Simulation summary

a Pt(111)/AlSb(111)A junction, fit 4 was studied in r2SCAN+rVV10, where its shortest film–substrate distance equals 2.46 angstrom and its interface dipole equals 1.35 eV.